compound, space group, system, functional, result, measured
TeO2, Pbcn, -, the RPA on formation and cohesion (on r2SCAN's orbitals), E_f (RPA) -1.06 eV per atom; atomisation energy per atom within the random phase approximation (RPA) 3.44 eV per atom, "TeO2 (P41212): formation enthalpy = -77.69 kcal/mol (298 K), cohesive energy = 241.8 kcal/mol"
NaTlS5, Cm, -, r2SCAN, mass density 3.635 g/cm^3; average nearest-neighbor distance 2.320 angstrom; lattice parameter a 10.54 angstrom; unit-cell edge length b 8.122 angstrom; lattice parameter c 4.142 angstrom; conventional unit-cell parameter β 92.94 degrees, -
FrSnBr3, Pm-3m, -, r2SCAN+rVV10, Bader volume averaged over Fr sites 47.4 Å3; Bader volume averaged over Sn sites 21.9 Å3; Bader volume averaged over Br sites 41.1 Å3, -
MgHfO3, R3c, temp. 300 K, r2SCAN, 100 × F_cubic/F_harmonic at classical thermal displacements 14; four-phonon scattering as a percentage of all scattering of heat-carrying phonons 4; Wigner coherence term as a percentage of total κL 2, -
KMgCl3, Pm-3m, -, r2SCAN, bulk modulus B 36 GPa, -
BiMg3Al5Te9, P1, -, r2SCAN+rVV10, mass density 4.47 g/cm^3; E_compound − E_competing phases 35 meV/atom; cohesion energy 3.35 eV per atom, -
Cs2CrH5, P4/mmm, -, r2SCAN, hull distance 10 meV/atom; cohesion energy 2.29 eV per atom; mass density 3.21 g/cm^3, -
Y2NiRh2Si3, Amm2, -, r2SCAN, Y 4d partial density of states at the Fermi level per eV per Y atom 0.59; Ni 3d partial density of states at the Fermi level per eV per Ni atom 0.40; Rh 4d partial density of states at the Fermi level per eV per Rh atom 0.24; Si 3p partial density of states at the Fermi level per eV per Si atom 0.23, -